Simulation summary

formula & symmetry & system & theory & remark & result \\
\hline
TaMnNi & Imma & - & DFT-r2SCAN & - & maximum ρλ over the transport axes 20.4 ×10⁻¹⁶ Ω m² \\
Ag2 Pd1 & Pnma, No. 62 & (001) surface plane, 4.5 Å thin film & BEEF-vdW & doubtful & electronic DOS in a window of about ±0.2 eV centered on the Fermi energy 0.381 states/eV per atom \\
Ga1 Pd14 Rh1 & Amm2, No. 38 & - & DFT-r2SCAN & - & net magnetic moment μ 0.3 Bohr magnetons per atom \\
Bi2 Cr1 Na3 Se6 & C2/m, No. 12 & - & r2SCAN+rVV10 & - & hole effective mass at 2° from the a axis 0.66 mₑ; m$_h$* (∥ b) 0.98 mₑ; hole effective mass at 2° from the normal to the ab plane 2.5 mₑ \\
Al3 Ga1 Y2 Zn4 & P-4m2, No. 115 & - & DFT-r2SCAN & - & average interband contribution to Im(ε) in the 800–2500 nm range 25 \\
Mo1 Na1 O2 & P-1, No. 2 & tantalum incorporated on the molybdenum sublattice (site 2 of 2), 1/8 substitution & DFT-r2SCAN & - & electronic DOS in a window of about ±0.4 eV centered on the Fermi energy 0.138 states/eV per atom \\
Bi1 P1 Tl2 & I-42d, No. 122 & lattice fixed to that of In$_2$PBi & DFT-r2SCAN & without LO-TO splitting & ω$_{max}$(Γ) 295 1/cm \\
Al2 Au1 Ba1 Zn1 & I4mm, No. 107 & - & rev-vdW-DF2 & - & heat of formation -0.5 eV/atom \\
cubic SrZrO$_3$(100) on a RbMnF$_3$(100) substrate & - & - & r2SCAN+rVV10 & - & work of separation (WoS) 1.93 J m⁻²; minimum distance across the interface d$_{min}$ 1.99 Å; interface dipole potential step ΔV -0.889 eV \\
Al4 As3 Ga1 N2 & R3m, No. 160 & - & mBEEF & - & electronic DOS in a window of about ±0.2 eV centered on the Fermi energy 0.056 states/eV per atom \\
Pb1 S3 Se2 Zn4 & I-4m2, No. 119 & - & DFT-PBEsol & - & heat of formation -0.6 eV/atom \\
rubidium hexatitanate & C2/m, No. 12 & - & DFT-r2SCAN & - & formation energy relative to the convex hull 0.0 meV per atom; energy of cohesion 6.35 eV/atom; theoretical density 4.05 g/cc \\
Mg2 Sb2 Sr1 & P-3m1, No. 164 & oxygen incorporated on the antimony sublattice & r2SCAN+rVV10 with HSE06 band edges & - & (+1/0) level relative to the valence band maximum 0.92 eV; (+1/0) level's depth below the conduction band minimum 0.58 eV; (0/−1) level relative to the valence band maximum 1.38 eV; (0/−1) level's depth below the conduction band minimum 0.12 eV \\
B2 Ce1 Ru2 & Fddd, No. 70 & - & DFT-r2SCAN & - & DOS at the Fermi level 0.83 per eV per atom \\
GeSiO4 & P3121 & Al on Si's site & r2SCAN with HSE06 band edges & further charges may be stable & emission FWHM at room temperature for electron capture in charge state 0 0.76 eV \\
Au1 Li1 Te2 Tl2 & Ibam, No. 72 & - & r2SCAN+rVV10 & - & V$_{zz}$ at the Li nucleus -0.011 ×10²¹ V/m²; magnitude of e²qQ/h at the Li site 0.011 MHz; highest zero-field quadrupole resonance frequency of the Li nuclei 0.006 MHz; V$_{zz}$ at the Tl nucleus 4.97 ×10²¹ V/m²; thallium electric field gradient (EFG) asymmetry parameter 0.44 \\
La5 N8 Zr3 & R-3m, No. 166 & - & DFT-r2SCAN & - & average net Bader charge per La atom 1.61 e; average net Bader charge per Zr atom 2.20 e; average net Bader charge per N atom -1.83 e \\
VFe4 & Fmmm & (115) surface & DFT-r2SCAN & - & surface formation energy 2.6 J m⁻² \\
Mo6 Ta1 V1 & P4/mmm, No. 123 & - & DFT-r2SCAN & - & Ta 5d PDOS at E$_F$ (states/eV/Ta atom) 0.25; V 3d PDOS at E$_F$ (states/eV/V atom) 0.44; Mo 4d PDOS at E$_F$ (states/eV/Mo atom) 0.41 \\
Al4 Ca1 Co4 N8 Sr1 & P1, No. 1 & - & SevenNet-0 (machine-learned potential) & without LO-TO splitting & ω$_{max}$(Γ) 616 1/cm \\
Al6As5Sb & P3m1 & - & GFN1-xTB (tight binding) & - & lowest zone-centre optic mode frequency (negative when imaginary) -27.19 1/cm \\
Cs2SCl4 & I4/mmm & - & r2SCAN+rVV10 & - & calculated minimum direct energy gap 2.59 eV \\
Ag4 Ga2 Mg3 & C2/m, No. 12 & - & DFT-r2SCAN & - & reflectivity (450 nm) 74 %; reflectivity (550 nm) 69 %; reflectivity (633 nm) 66 %; reflectivity (650 nm) 66 % \\
Mg6RhAg & I4/mmm & - & DFT-r2SCAN & - & heat of formation -0.2 eV/atom \\